Simulation summary

1. VFe14Ga in No. 65: r2SCAN+SOC magnetic polarization J (spin only) 2.07 T
2. MnNi5Te in No. 123: r2SCAN+SOC magnetic polarization J (spin only) 0.76 T
3. VFeRh4Zn2 in P4/mmm: r2SCAN+SOC magnetic polarization J (spin only) 0.55 T
4. Ti3Ni12Zn in No. 123: r2SCAN+SOC magnetic polarization J (spin only) 0.07 T
5. Zr2VMn3 in P63/mmc: r2SCAN+SOC magnetic polarization J (spin only) 0.47 T
6. Ti5RuPd4 in P4/mmm: r2SCAN+SOC magnetic polarization J (spin only) 0.07 T
7. Co2Pd in No. 227: r2SCAN+SOC magnetic polarization J (spin only) 1.32 T
8. VMnIrGa in No. 119: r2SCAN+SOC magnetic polarization J (spin only) 0.39 T
9. Ga2CrVO6 in R3: r2SCAN+SOC magnetic polarization J (spin only) 0.59 T
10. Ca2MnPd3Ge4 in P-4m2: r2SCAN+SOC magnetic polarization J (spin only) 0.21 T
11. Sc3MgCo in No. 11: r2SCAN+SOC magnetic polarization J (spin only) 0.14 T
12. MnZrV2O6 in P1: r2SCAN+SOC magnetic polarization J (spin only) 0.11 T